TaNb2Ir intermetallic (#131), neutral nitrogen at an interstitial site, 32-atom cell, from the pure elements
functional: DFT-LDA
remark: doubtful: it includes the strain energy of another functional's geometry
formation energy E_f: -1.07 eV

MgCd2Se2S (Cmc21), neutral Cd vacancy, Cd-rich
functional: r²SCAN+rVV10
formation energy E_f: 4.11 eV

hafnium vanadium antimonide Hf6VSb2 (#157), neutral antisite vanadium on the antimony sublattice, 27-atom cell, from the pure elements
functional: r²SCAN+rVV10
formation energy E_f: 3.08 eV

Ir2Al9 intermetallic (#14), neutral aluminum vacancy, site 2a at 0 0 0, Al-rich
functional: r2SCAN meta-GGA
formation energy E_f: 1.46 eV

ordered Sn0.1875Ge0.4375Si0.375 (#8), neutral tin vacancy (site 2 of 3), 32-atom cell, from the pure elements
functional: r2SCAN meta-GGA
formation energy E_f: 1.97 eV

Ru3PtGa4 (R-3m), neutral Ga vacancy (8-fold site), 32-atom cell, from the pure elements
functional: HSE06 hybrid DFT
remark: doubtful: it includes the strain energy of another functional's geometry
formation energy E_f: 3.16 eV

RuCu3Zn4 intermetallic (#123), neutral antisite ruthenium on the zinc sublattice, 32-atom cell, from the pure elements
functional: r²SCAN+SOC
remark: doubtful: it includes the strain energy of another functional's geometry
formation energy E_f: 1.02 eV

BaFe2Al9 (P6/mmm), neutral Fe vacancy, 24-atom cell, from the pure elements
functional: DFT-LDA
remark: doubtful: it includes the strain energy of another functional's geometry
formation energy E_f: 1.84 eV

scandium gallium aluminum nitride ScGa3Al2N6 (#115), neutral nitrogen vacancy (site 2 of 3), 48-atom cell, from the pure elements
functional: DFT (PBEsol)
formation energy E_f: 4.47 eV

CdSiAsP (I212121), neutral As-on-P antisite, 32-atom cell, from the pure elements
functional: r2SCAN meta-GGA
formation energy E_f: 0.17 eV

vanadium sulfide V3S (#121), neutral sulfur vacancy, S-rich
functional: r2SCAN meta-GGA
formation energy E_f: 4.17 eV

Mg6Ag2Ga intermetallic (#164), neutral silver vacancy, 36-atom cell, from the pure elements
functional: DFT-LDA
remark: doubtful: it includes the strain energy of another functional's geometry
formation energy E_f: 0.94 eV

titanium gallium carbide Ti3GaC (#65), neutral titanium vacancy (site 3 of 3), 30-atom cell, from the pure elements
functional: MACE-MPA-0 (machine-learned potential)
formation energy E_f: 2.71 eV

niobium copper carbide Nb2CuC (#194), neutral copper vacancy, 32-atom cell, from the pure elements
functional: r2SCAN meta-GGA
formation energy E_f: 1.19 eV

barium tin germanide BaSn2Ge2 (#139), neutral carbon at an interstitial site, 25-atom cell, from the pure elements
functional: r²SCAN+SOC
remark: doubtful: it includes the strain energy of another functional's geometry
formation energy E_f: 2.25 eV

calcium indium arsenide Ca3In2As4 (#58), neutral arsenic vacancy, site 4g at 0.26 0.57 0, As-rich
functional: r²SCAN+rVV10
formation energy E_f: 2.22 eV

EuCd2Sb2 (P-3m1), neutral Cd interstitial, 30-atom cell, from the pure elements
functional: SevenNet-l3i5 (machine-learned potential)
formation energy E_f: 0.84 eV

calcium titanium oxide Ca2TiO4 (#70), neutral oxygen vacancy, 28-atom cell, from the pure elements
functional: SevenNet-0 (machine-learned potential)
formation energy E_f: 6.28 eV

Pt5S4Se6 (P-3m1), neutral Pt vacancy (site 3 of 3), 60-atom cell, from the pure elements
functional: PET-MAD-S 1.6 (machine-learned potential)
remark: doubtful: it includes the strain energy of another functional's geometry
formation energy E_f: 4.57 eV

C2 Mo1 Si1 Ti2 (#186), neutral antisite silicon on the carbon sublattice (next to 3 Mo and 3 Ti), 48-atom cell, from the pure elements
functional: DFT (PBEsol)
formation energy E_f: 2.94 eV

ScRhIrSi2 (I-4m2), neutral Ir vacancy, Ir-rich
functional: r2SCAN meta-GGA
formation energy E_f: 2.53 eV

strontium tin oxide Sr2SnO4 (#138), neutral strontium vacancy, Sr-rich
functional: r2SCAN meta-GGA
formation energy E_f: 9.34 eV

titanium niobium nitride TiNb2N3 (#187), neutral niobium vacancy (site 3 of 3), 48-atom cell, from the pure elements
functional: DFT (PBEsol)
formation energy E_f: 3.53 eV

Ti3SiO8 (Cm), neutral O vacancy (site 6 of 8), 36-atom cell, from the pure elements
functional: HSE06 hybrid DFT
remark: doubtful: it includes the strain energy of another functional's geometry
formation energy E_f: 5.13 eV